DFT results

MoFe₂AlN (P4/mmm, no. 123) was studied in mBEEF, where its conventional cell volume equals 58.41 Å³ and its number of atoms in the cell equals 5.
YMg₂ (Fd-3m, no. 227) was studied in MACE-MPA-0 (machine-learned potential), where its conventional cell volume (Z = 8) equals 632.4 Å³.
Ga₂TeSH₂ (P1, no. 1) was studied in rVV10, where its conventional cell volume equals 260.9 Å³ and its number of atoms in the cell equals 12.
Zn₈Al₁₅BO₃₂ (R-3m, no. 166) was studied in r²SCANh, where its conventional cell volume (hexagonal axes, Z = 3) equals 1546 Å³ and its volume per atom equals 9.200 Å³.
Co₂MgSi (Immm, no. 71) was studied in r2SCAN, where its conventional cell volume (8 atoms) equals 89.56 Å³.
SrAg₈In₄ (I4/mmm, no. 139) was studied in r2SCAN, where its conventional cell volume equals 542.9 Å³ and its number of formula units Z equals 2.
Within rev-vdW-DF2, WSBr₂I₂ (P1, no. 1) is found to have a conventional cell volume (12 atoms) of 406.5 Å³.
Cd₂SeTe (P-4m2, no. 115) was studied in WC, where its conventional cell volume equals 123.5 Å³ and its number of atoms in the cell equals 4.
Within PBEsol, Cd₅S₄Se (Cm, no. 8) is found to have a conventional cell volume of 506.8 Å³ and a number of formula units Z of 2.
Within r2SCAN, Lu₃YB₄ (R-3m, no. 166) is found to have a conventional cell volume (hexagonal axes) of 374.6 Å³, a number of atoms in the cell of 24 and a volume per atom of 15.61 Å³.
SrN₂ (I4/mmm, no. 139) was studied in PBE, where its conventional cell volume equals 93.43 Å³, its number of atoms in the cell equals 6 and its volume per atom equals 15.57 Å³.
Within PBEsol, Zr₂WSi₂ (P4/mbm, no. 127) is found to have a conventional cell volume of 166.8 Å³, a number of atoms in the cell of 10 and a volume per atom of 16.68 Å³.
Rh₃NiAl₆ (P3m1, no. 156) was studied in PBEsol, where its conventional cell volume equals 148.2 Å³ and its number of formula units Z equals 1.
NbSiSb (P4/nmm, no. 129) was studied in PBEsol, where its conventional cell volume equals 107.3 Å³ and its number of atoms in the cell equals 6.
TiAgAl₂ (P4/mmm, no. 123) was studied in r²SCAN+D3(BJ)-ATM, where its conventional cell volume (Z = 1) equals 63.66 Å³ and its volume per atom equals 15.91 Å³.
SrPdSn₂Si (I4mm, no. 107) was studied in r²SCAN+rVV10, where its conventional cell volume equals 231.6 Å³, its number of atoms in the cell equals 10 and its volume per atom equals 23.16 Å³.
Pt₆InGe (Fmmm, no. 69) was studied in BEEF-vdW, where its conventional cell volume equals 528.9 Å³ and its number of formula units Z equals 4.
Within PBE+D3(BJ), PbCdI₄ (P3m1, no. 156) is found to have a conventional cell volume of 230.2 Å³ and a number of formula units Z of 1.
Within LDA, NaLiNb₂O₆ (R3, no. 146) is found to have a conventional cell volume (hexagonal axes) of 330.3 Å³, a number of atoms in the cell of 30 and a volume per atom of 11.01 Å³.
Hf₂Ni₃CuAl₂ (P3m1, no. 156) was studied in r2SCAN, where its conventional cell volume (8 atoms) equals 115.2 Å³ and its volume per atom equals 14.40 Å³.
Within r2SCAN, Y₆Ru₅Ag (Immm, no. 71) is found to have a conventional cell volume of 482.8 Å³ and a number of atoms in the cell of 24.
Within vdW-DF-cx, RuRhPtNi (Pmmm, no. 47) is found to have a conventional cell volume (Z = 1) of 52.95 Å³.
Fe₄Ir₃Ga (R-3m, no. 166) was studied in r2SCAN, where its conventional cell volume (hexagonal axes) equals 319.0 Å³, its number of formula units Z equals 3 and its volume per atom equals 13.29 Å³.
Within PBEsol, Zn₄SSe₂Te (P3m1, no. 156) is found to have a conventional cell volume of 183.1 Å³, a number of formula units Z of 1 and a volume per atom of 22.89 Å³.